Computed values

Fe5Ni4 [I4/mmm] by r2SCAN meta-GGA -> magnetic moment per formula unit 16.85 μB
CaMg3Ge4As8 [P-4] by r²SCAN+rVV10 -> magnetic moment per formula unit 0.00 μB
CuSiO3·H2O dioptase by LAK -> magnetic moment per formula unit 0.33 μB
Mg3HgTe4 [P-43m] by r²SCAN0 -> magnetic moment per formula unit 0.00 μB
Y2Al25N27 [P3m1] by r2SCAN meta-GGA -> magnetic moment per formula unit 0.00 μB
Li2NpBr6 [P-31c] by r²SCAN+rVV10 -> magnetic moment per formula unit 0.00 μB
MoTe [P63/m] by DFT (PBEsol) -> magnetic moment per formula unit 0.00 μB
BP [I-43d] by HSE06 hybrid DFT -> magnetic moment per formula unit 0.00 μB
CoAu2Ag [I4/mmm] by DFT (PBE) -> magnetic moment per formula unit 0.00 μB
Ni13Pt2 [P-1] by r2SCAN meta-GGA -> magnetic moment per formula unit 10.52 μB
SmAgF4 [I41/amd] by r2SCAN meta-GGA (remark: 4f moments left out) -> magnetic moment per formula unit 0.00 μB
AcIr2Ge2 [P4/nmm] by r2SCAN meta-GGA -> magnetic moment per formula unit 0.00 μB
Cs2SrGe4 [R3] by HSE06 hybrid DFT -> magnetic moment per formula unit 0.00 μB
Ti12Rh8Au5 [I4/mmm] by r2SCAN meta-GGA (remark: the magnetic order is undecided) -> magnetic moment per formula unit 7.15 μB
Zr3TaTc4C4 [Pma2] by r2SCAN meta-GGA -> magnetic moment per formula unit 0.00 μB
TiTa2O7 [P-1] by r²SCAN+rVV10 -> magnetic moment per formula unit 0.00 μB